Q: What does DFT (r2SCAN) give for MgMnPt4Al2 (space group R-3m, #166)?
A: The PDOS(EF) of manganese 3d orbitals per eV per atom of Mn is 0.29, the PDOS(EF) of platinum 5d orbitals per eV per atom of Pt is 0.35 and the PDOS(EF) of aluminum 3p orbitals per eV per atom of Al is 0.37.

Q: What does DFT (r2SCAN) give for TiTa2P (space group Cmcm, #63)?
A: The PDOS(EF) of titanium 3d orbitals per eV per atom of Ti is 0.71, the PDOS(EF) of tantalum 5d orbitals per eV per atom of Ta is 0.51 and the PDOS(EF) of phosphorus 3p orbitals per eV per atom of P is 0.039.

Task: estimate the DFT (r2SCAN) result for BaRh2In2 (space group P4/nmm, #129).
Answer: PDOS(EF) of barium 5d orbitals per eV per atom of Ba 0.33, PDOS(EF) of rhodium 4d orbitals per eV per atom of Rh 0.40, PDOS(EF) of indium 5s orbitals per eV per atom of In 0.067 and PDOS(EF) of indium 5p orbitals per eV per atom of In 0.40

Task: estimate the DFT (r2SCAN) result for VFeCoSn (space group F-43m).
Answer: PDOS(EF) of vanadium 3d orbitals per eV per atom of V 0.57, PDOS(EF) of iron 3d orbitals per eV per atom of Fe 0.62, PDOS(EF) of cobalt 3d orbitals per eV per atom of Co 0.47, PDOS(EF) of tin 5s orbitals per eV per atom of Sn 0.005 and PDOS(EF) of tin 5p orbitals per eV per atom of Sn 0.082

Task: estimate the DFT (r2SCAN) result for ScIr4B (space group P6/mmm).
Answer: PDOS(EF) of scandium 3d orbitals per eV per atom of Sc 0.38, PDOS(EF) of iridium 5d orbitals per eV per atom of Ir 0.82 and PDOS(EF) of boron 2p orbitals per eV per atom of B 0.23

Task: estimate the DFT (r2SCAN) result for Fe2Rh5ZnB2 (space group P4/mbm, #127).
Answer: PDOS(EF) of iron 3d orbitals per eV per atom of Fe 0.72, PDOS(EF) of rhodium 4d orbitals per eV per atom of Rh 0.29, PDOS(EF) of zinc 3d orbitals per eV per atom of Zn 0.016 and PDOS(EF) of boron 2p orbitals per eV per atom of B 0.098

Q: What does DFT (r2SCAN) give for ThCu4Al8 (space group I4/mmm, #139)?
A: The PDOS(EF) of thorium 6d orbitals per eV per atom of Th is 0.64, the PDOS(EF) of thorium 5f orbitals per eV per atom of Th is 0.52, the PDOS(EF) of copper 3d orbitals per eV per atom of Cu is 0.10 and the PDOS(EF) of aluminum 3p orbitals per eV per atom of Al is 0.20.

Q: What does DFT (r2SCAN) give for Mn2Ni9Ga (space group P4/mmm)?
A: The PDOS(EF) of manganese 3d orbitals per eV per atom of Mn is 0.25, the PDOS(EF) of nickel 3d orbitals per eV per atom of Ni is 0.50, the PDOS(EF) of gallium 4s orbitals per eV per atom of Ga is 0.063 and the PDOS(EF) of gallium 4p orbitals per eV per atom of Ga is 0.22.

Q: What does DFT (r2SCAN) give for TiTaGeC (space group P-6m2, #187)?
A: The PDOS(EF) of titanium 3d orbitals per eV per atom of Ti is 0.87, the PDOS(EF) of tantalum 5d orbitals per eV per atom of Ta is 0.82, the PDOS(EF) of germanium 4s orbitals per eV per atom of Ge is 0.033, the PDOS(EF) of germanium 4p orbitals per eV per atom of Ge is 0.30 and the PDOS(EF) of carbon 2p orbitals per eV per atom of C is 0.075.

Task: estimate the DFT (r2SCAN) result for Cu3ZnTe4 (space group P-43m, #215).
Answer: PDOS(EF) of copper 3d orbitals per eV per atom of Cu 0.32, PDOS(EF) of zinc 3d orbitals per eV per atom of Zn 0.019, PDOS(EF) of tellurium 5s orbitals per eV per atom of Te 0.008 and PDOS(EF) of tellurium 5p orbitals per eV per atom of Te 0.79

Task: estimate the DFT (r2SCAN) result for Y6Ag2N (space group P21/c).
Answer: PDOS(EF) of yttrium 4d orbitals per eV per atom of Y 0.82, PDOS(EF) of silver 4d orbitals per eV per atom of Ag 0.050 and PDOS(EF) of nitrogen 2p orbitals per eV per atom of N 0.051

Task: estimate the DFT (r2SCAN) result for Mn2FeCuN (space group P4/mmm).
Answer: PDOS(EF) of manganese 3d orbitals per eV per atom of Mn 0.38, PDOS(EF) of iron 3d orbitals per eV per atom of Fe 0.98, PDOS(EF) of copper 3d orbitals per eV per atom of Cu 0.12 and PDOS(EF) of nitrogen 2p orbitals per eV per atom of N 0.14

Q: What does DFT (r2SCAN) give for cubic rhodium monosilicide (space group P2_13, #198)?
A: The PDOS(EF) of rhodium 4d orbitals per eV per atom of Rh is 0.15 and the PDOS(EF) of silicon 3p orbitals per eV per atom of Si is 0.058.

Q: What does DFT (r2SCAN) give for Sr8CoMn2N8 (space group C2/m)?
A: The PDOS(EF) of strontium 4d orbitals per eV per atom of Sr is 0.048, the PDOS(EF) of cobalt 3d orbitals per eV per atom of Co is 0.14, the PDOS(EF) of manganese 3d orbitals per eV per atom of Mn is 0.88 and the PDOS(EF) of nitrogen 2p orbitals per eV per atom of N is 0.22.

Task: estimate the DFT (r2SCAN) result for Zr4C2Bi (space group R-3m, #166).
Answer: PDOS(EF) of zirconium 4d orbitals per eV per atom of Zr 0.55, PDOS(EF) of carbon 2p orbitals per eV per atom of C 0.089, PDOS(EF) of bismuth 6s orbitals per eV per atom of Bi 0.029 and PDOS(EF) of bismuth 6p orbitals per eV per atom of Bi 0.37

Task: estimate the DFT (r2SCAN) result for Ti5Pt6Cu (space group Immm).
Answer: PDOS(EF) of titanium 3d orbitals per eV per atom of Ti 0.85, PDOS(EF) of platinum 5d orbitals per eV per atom of Pt 0.23 and PDOS(EF) of copper 3d orbitals per eV per atom of Cu 0.15

Q: What does DFT (r2SCAN) give for MgNiP (space group P4/nmm)?
A: The PDOS(EF) of nickel 3d orbitals per eV per atom of Ni is 0.81 and the PDOS(EF) of phosphorus 3p orbitals per eV per atom of P is 0.49.

Task: estimate the DFT (r2SCAN) result for Ba2Pt4Zn3In (space group P-4m2, #115).
Answer: PDOS(EF) of barium 5d orbitals per eV per atom of Ba 0.44, PDOS(EF) of platinum 5d orbitals per eV per atom of Pt 0.21, PDOS(EF) of zinc 3d orbitals per eV per atom of Zn 0.007, PDOS(EF) of indium 5s orbitals per eV per atom of In 0.082 and PDOS(EF) of indium 5p orbitals per eV per atom of In 0.69

Q: What does DFT (r2SCAN) give for LaZnAl (space group Imma, #74)?
A: The PDOS(EF) of lanthanum 5d orbitals per eV per atom of La is 0.86, the PDOS(EF) of lanthanum 4f orbitals per eV per atom of La is 0.098, the PDOS(EF) of zinc 3d orbitals per eV per atom of Zn is 0.015 and the PDOS(EF) of aluminum 3p orbitals per eV per atom of Al is 0.32.

Task: estimate the DFT (r2SCAN) result for Ti2Ta (space group P6/mmm, #191).
Answer: PDOS(EF) of titanium 3d orbitals per eV per atom of Ti 0.58 and PDOS(EF) of tantalum 5d orbitals per eV per atom of Ta 0.87

Q: What does DFT (r2SCAN) give for Sr4CaYCu4Ga2O14 (space group C2, #5)?
A: The PDOS(EF) of strontium 4d orbitals per eV per atom of Sr is 0.004, the PDOS(EF) of calcium 3d orbitals per eV per atom of Ca is 0.005, the PDOS(EF) of yttrium 4d orbitals per eV per atom of Y is 0.007, the PDOS(EF) of copper 3d orbitals per eV per atom of Cu is 0.34, the PDOS(EF) of gallium 4s orbitals per eV per atom of Ga is 0.001 and the PDOS(EF) of gallium 4p orbitals per eV per atom of Ga is 0.002.

Task: estimate the DFT (r2SCAN) result for Mn6Ni16Si7 (space group Fm-3m).
Answer: PDOS(EF) of manganese 3d orbitals per eV per atom of Mn 0.41, PDOS(EF) of nickel 3d orbitals per eV per atom of Ni 0.55 and PDOS(EF) of silicon 3p orbitals per eV per atom of Si 0.35

Task: estimate the DFT (r2SCAN) result for LaNi8Si3 (space group C2/c, #15).
Answer: PDOS(EF) of lanthanum 5d orbitals per eV per atom of La 0.45, PDOS(EF) of lanthanum 4f orbitals per eV per atom of La 0.061, PDOS(EF) of nickel 3d orbitals per eV per atom of Ni 0.67 and PDOS(EF) of silicon 3p orbitals per eV per atom of Si 0.37

Q: What does DFT (r2SCAN) give for FePd6Zn2 (space group P42/mnm)?
A: The PDOS(EF) of iron 3d orbitals per eV per atom of Fe is 0.53, the PDOS(EF) of palladium 4d orbitals per eV per atom of Pd is 0.26 and the PDOS(EF) of zinc 3d orbitals per eV per atom of Zn is 0.007.

Task: estimate the DFT (r2SCAN) result for ZrRh6In5 (space group Cmmm, #65).
Answer: PDOS(EF) of zirconium 4d orbitals per eV per atom of Zr 0.29, PDOS(EF) of rhodium 4d orbitals per eV per atom of Rh 0.34, PDOS(EF) of indium 5s orbitals per eV per atom of In 0.026 and PDOS(EF) of indium 5p orbitals per eV per atom of In 0.16

Task: estimate the DFT (r2SCAN) result for Hf2IrZn (space group P4/mmm).
Answer: PDOS(EF) of hafnium 5d orbitals per eV per atom of Hf 0.56, PDOS(EF) of iridium 5d orbitals per eV per atom of Ir 0.54 and PDOS(EF) of zinc 3d orbitals per eV per atom of Zn 0.010

Task: estimate the DFT (r2SCAN) result for FeBe4Al (space group F-43m).
Answer: PDOS(EF) of iron 3d orbitals per eV per atom of Fe 0.92 and PDOS(EF) of aluminum 3p orbitals per eV per atom of Al 0.12

Q: What does DFT (r2SCAN) give for CuTiSnS4 (space group Imma)?
A: The PDOS(EF) of copper 3d orbitals per eV per atom of Cu is 0.079, the PDOS(EF) of titanium 3d orbitals per eV per atom of Ti is 1.14, the PDOS(EF) of tin 5s orbitals per eV per atom of Sn is 0.26, the PDOS(EF) of tin 5p orbitals per eV per atom of Sn is 0.022 and the PDOS(EF) of sulfur 3p orbitals per eV per atom of S is 0.10.

Q: What does DFT (r2SCAN) give for CrFe2Ir3 (space group Cmmm, #65)?
A: The PDOS(EF) of chromium 3d orbitals per eV per atom of Cr is 0.35, the PDOS(EF) of iron 3d orbitals per eV per atom of Fe is 0.48 and the PDOS(EF) of iridium 5d orbitals per eV per atom of Ir is 0.59.

Q: What does DFT (r2SCAN) give for TaPtSi (space group Pnma, #62)?
A: The PDOS(EF) of tantalum 5d orbitals per eV per atom of Ta is 0.82, the PDOS(EF) of platinum 5d orbitals per eV per atom of Pt is 0.35 and the PDOS(EF) of silicon 3p orbitals per eV per atom of Si is 0.17.

Task: estimate the DFT (r2SCAN) result for Hf11Co4Al9 (space group Cmmm, #65).
Answer: PDOS(EF) of hafnium 5d orbitals per eV per atom of Hf 0.53, PDOS(EF) of cobalt 3d orbitals per eV per atom of Co 0.35 and PDOS(EF) of aluminum 3p orbitals per eV per atom of Al 0.15

Q: What does r²SCAN+rVV10 give for Ba4InO (space group Cmcm, #63)?
A: The PDOS(EF) of barium 5d orbitals per eV per atom of Ba is 0.18, the PDOS(EF) of indium 5s orbitals per eV per atom of In is 0.004, the PDOS(EF) of indium 5p orbitals per eV per atom of In is 0.36 and the PDOS(EF) of oxygen 2p orbitals per eV per atom of O is 0.005.